Calculated properties

At the CHGNet 0.3.0 (machine-learned potential) level, Mo2As3 in C2/m shows a volume of the unit cell (Z = 4) of 352.9 Å³.
At the PBE level, Pt2Mo-type VNi2 in Immm shows a conventional cell volume (6 atoms) of 68.70 Å³.
According to r²SCAN+rVV10, NiCu2Pt in P4/mmm has a volume of the conventional unit cell (Z = 1) of 48.37 Å³.
At the PBEsol level, Zn<sub>3</sub>STe<sub>2</sub> in Cc shows a conventional cell volume of 592.1 Å³ and a number of atoms in the cell of 24.
At the PBEsol level, NaI in Fm-3m shows a volume of the conventional unit cell (8 atoms) of 262.7 Å³.
According to vdW-DF3-opt2, Sc2Te3 in Fddd has a cell volume (80 atoms) of 2332 Å³.
According to SevenNet-l3i5 (machine-learned potential), CaAl<sub>2</sub>SiGeO<sub>8</sub> in P3 has a unit-cell volume (13 atoms) of 177.9 Å³.
According to PBEsol, LiBSiO<sub>4</sub> in I-4 has a cell volume (Z = 2) of 132.5 Å³.
At the r2SCAN level, rock salt rubidium iodide in Fm-3m shows a unit cell volume (Z = 4) of 405.9 Å³ and a volume per atom of 50.74 Å³.
According to optB88-vdW, ordered ReSe1.5Te0.5 in P3m1 has a unit-cell volume of 136.4 Å³ and a number of atoms in the cell of 6.
At the PET-OMAD-S (machine-learned potential) level, In<sub>2</sub>PSb in P3m1 shows a unit cell volume of 119.1 Å³ and a number of formula units Z of 1.
At the HSE06+D3 level, RbErHgTe<sub>3</sub> (rubidium erbium mercury telluride) in Cmcm shows a unit cell volume (Z = 4) of 777.8 Å³ and a volume per atom of 32.41 Å³.
At the HSE06 level, Ga2Al5As4Sb3 in R3m shows a unit cell volume (hexagonal axes) of 1073 Å³ and a number of atoms in the cell of 42.
According to PBE, ThCo<sub>2</sub>B<sub>2</sub> (thorium cobalt boride) in I4/mmm has a conventional cell volume (Z = 2) of 126.8 Å³.
At the LDA level, In<sub>5</sub>Sb<sub>4</sub>Bi in Cm shows a unit cell volume (20 atoms) of 686.8 Å³.
According to r²SCAN+D3(BJ), ordered BeZnS<sub>0.5</sub>Te<sub>1.5</sub> in R3m has a unit cell volume (hexagonal axes, 24 atoms) of 548.5 Å³.
According to vdW-DF-cx, As<sub>2</sub>Te<sub>2</sub>S in R-3m has a volume of the conventional unit cell (hexagonal axes) of 372.9 Å³ and a number of formula units Z of 3.
According to PBEsol+D3, sodium tetrathioarsenate in I-43m has a cell volume of 332.8 Å³ and a number of formula units Z of 2.
At the PBEsol level, HgPbSSe in P6<sub>3</sub>mc shows a volume of the unit cell (8 atoms) of 248.1 Å³.
At the PBEsol+D3(BJ) level, ordered InP<sub>0.4</sub>As<sub>0.4</sub>Sb<sub>0.2</sub> in C2 shows a volume of the conventional unit cell (20 atoms) of 543.8 Å³.
According to r2SCAN, Ba<sub>2</sub>Ag<sub>2</sub>WTe<sub>5</sub> (barium silver tungsten telluride) in P-1 has a cell volume of 1931 Å³ and a number of atoms in the cell of 60.
According to r2SCAN, ScAuZn intermetallic in Cmcm has a unit cell volume of 215.5 Å³ and a number of formula units Z of 4.
According to HSE06+D3, Cd2SbBr in I-42d has a unit cell volume of 531.4 Å³ and a number of atoms in the cell of 16.
At the PBEsol level, niningerite (magnesium monosulfide) shows a conventional cell volume (Z = 4) of 141.3 Å³ and a volume per atom of 17.66 Å³.
At the MACE-MPA-0 (machine-learned potential) level, MgZnGa intermetallic in I4mm shows a unit cell volume of 110.2 Å³, a number of atoms in the cell of 6 and a volume per atom of 18.36 Å³.
According to PBE, NaNCO in R3m has a cell volume V (hexagonal axes, 12 atoms) of 178.3 Å³.
According to PBEsol, CuAgCs2Te2 in Amm2, No. 38 has a unit cell volume (12 atoms) of 412.5 Å³.
According to MACE-MPA-0 (machine-learned potential), ordered BaSr<sub>0.5</sub>Ca<sub>1.5</sub>Hg<sub>2</sub> in Pm has a volume of the conventional unit cell of 359.8 Å³, a number of atoms in the cell of 10 and a volume per atom of 35.98 Å³.
According to PBE, HfMoCN in P3m1 has a unit-cell volume of 45.01 Å³ and a number of atoms in the cell of 4.
At the PBEsol level, InGa3P2Sb2 in Cmm2 shows a unit cell volume (16 atoms) of 407.3 Å³.
At the r2SCAN level, LiTiPtGa in F-43m shows a volume of the conventional unit cell (16 atoms) of 226.5 Å³ and a volume per atom of 14.15 Å³.
At the r2SCAN level, UNa2Te2O10 in C2/m, No. 12 shows a unit-cell volume of 418.5 Å³ and a number of formula units Z of 2.